Computed values

At the r²SCAN+rVV10 level, HfSiO$_x$N$_y$ glass (Hf:Si = 85:15, O:N = 58:42) (remark: a learned potential made the glass; this method failed its lab check; its conductivities tend to be low) shows a thermal conductivity at 600 K from Allen-Feldman theory of 0.894 W/m·K.
According to PBEsol, TaRuCoNi (Pmmm) has a cell volume per atom of 12.7 Å³/atom.
According to r2SCAN, the (10-11) facet of Zr$_{10}$Ga$_6$N (P-31m) (Zr-terminated, with ZrGa beneath) has a work function φ of 3.48 eV.
According to r2SCAN, Sc$_9$In$_2$Al (P4/mmm) has a DOS at the Fermi level of 0.64 per eV per atom.